Computed values

[r2SCAN+D3(BJ)] hexagonal Kr [P63/mmc], external pressure of 8 GPa: relative enthalpy ΔH vs. the face-centered cubic structure = -0.090 meV/atom